formula & symmetry & functional & direction-averaged hole mass m$_{h}$ (harmonic mean) [m0] \\
\hline
Li$_{2}$LaBiTe$_{4}$ & P2/m, monoclinic & r2SCAN & 0.301 \\